DFT results

Na6CTe (Pmmm) by DFT-PBEsol → cell volume (8 atoms) 251.5 Å³, volume per atom 31.44 Å³
Bi$_2$NiS$_5$ (R-3m) by r2SCAN+rVV10 → cell volume (hexagonal axes, 24 atoms) 579.4 Å³
Sm$_2$Pt$_2$In (P4/mbm) by DFT-PBE → cell volume 234.0 Å³, number of formula units Z 2, volume per atom 23.40 Å³
BaZnCd$_3$ (I4mm) by DFT (LDA) → cell volume 245.5 Å³, number of atoms in the cell 10
sulfur (S) (Cmme) by rev-vdW-DF2 → cell volume (8 atoms) 192.1 Å³
In$_3$Se$_2$S (Cm) by PBE+D3(BJ) → cell volume 679.1 Å³, number of atoms in the cell 24
bismuth telluride (Bi$_2$Te$_3$) (R-3m) by r2SCAN+rVV10 → cell volume (hexagonal axes, 15 atoms) 526.4 Å³
CaNi$_2$Si$_2$ (I4/mmm) by DFT-PBEsol → cell volume 149.3 Å³, number of atoms in the cell 10
Ru$_4$CuAl$_5$ (P-6m2) by MACE-MPA-0 (machine-learned potential) → cell volume (Z = 1) 138.7 Å³, volume per atom 13.87 Å³
Zr$_2$Al$_3$ (Fdd2) by MS-B86bl → cell volume (40 atoms) 751.2 Å³, volume per atom 18.78 Å³
Fe$_2$PtAu$_3$Ir$_2$ (Pmmm) by DFT-PBEsol → cell volume 118.6 Å³, number of formula units Z 1, volume per atom 14.83 Å³
Ca5Te4Se (I-4m2) by HSEsol → cell volume 727.6 Å³, number of formula units Z 2
Ni$_4$VO$_4$(BO$_3$) (P2/m) by DFT-HSE06 → cell volume (Z = 2) 244.4 Å³, volume per atom 9.400 Å³
Cd2Mg2STe3 (Pmm2) by DFT-PBEsol → cell volume 246.9 Å³, number of formula units Z 1
Ta$_5$Ge (P-4m2) by DFT-r2SCAN → cell volume 420.0 Å³, number of atoms in the cell 24
lanthanum scandate (LaScO$_3$) (P2$_1$/m) by DFT-PBEsol → cell volume 155.8 Å³, number of formula units Z 2, volume per atom 15.58 Å³
Zn$_7$Be$_{24}$GeTe$_{32}$ (P-43m) by HSEsol → cell volume 1510 Å³, number of formula units Z 1
ScPd$_4$Al$_3$ (R-3m) by DFT-r2SCAN → cell volume (hexagonal axes, Z = 3) 362.2 Å³
alpha-cristobalite SiO2 (P41212) by SevenNet-l3i5+D3(BJ) (machine-learned potential) → cell volume (Z = 4) 167.3 Å³, volume per atom 13.95 Å³
AuGa$_2$AlAs$_4$ (I-42m) by PET-OMAD-S (machine-learned potential) → cell volume (Z = 2) 367.0 Å³
Hf$_8$MoW$_3$Pb$_4$ (I4/mmm) by DFT-r2SCAN → cell volume 652.0 Å³, number of formula units Z 2
In2Al2AsSb3 (P3m1) by optB88-vdW → cell volume 254.4 Å³, number of formula units Z 1
Mg$_2$LuTaO$_6$ (R3) by DFT-r2SCAN → cell volume (hexagonal axes, 30 atoms) 343.3 Å³, volume per atom 11.44 Å³
HoCoNiB$_2$ (I-4m2) by DFT-PBEsol → cell volume (10 atoms) 111.0 Å³
ZnTiN2 (P3m1) by r2SCANh → cell volume (4 atoms) 42.08 Å³
Nd$_2$Tb$_4$O$_8$(O$_2$) (C2/m) by DFT-r2SCAN → cell volume 902.4 Å³, number of atoms in the cell 64
ordered Ba$_{0.5}$Sr$_{0.5}$TiO$_3$ (Pmm2) by CHGNet 0.3.0 (machine-learned potential) → cell volume (10 atoms) 129.3 Å³, volume per atom 12.93 Å³
lanthanum tantalate (LaTaO$_4$) (I4$_1$/a) by SevenNet-l3i5+D3(BJ) (machine-learned potential) → cell volume (24 atoms) 337.5 Å³
Mo3Rh4 (P21/m) by DFT-r2SCAN → cell volume (14 atoms) 201.0 Å³
GdSc$_2$ZnN (P4/mmm) by DFT-HSE06 → cell volume (Z = 1) 94.46 Å³, volume per atom 18.89 Å³
Y$_3$ZnN (P4/mmm) by SCAN+rVV10 → cell volume 103.6 Å³, number of formula units Z 1, volume per atom 20.72 Å³
Cd$_4$SeSPo$_2$ (I-4) by PET-MAD-S 1.6 (machine-learned potential) → cell volume 513.9 Å³, number of formula units Z 2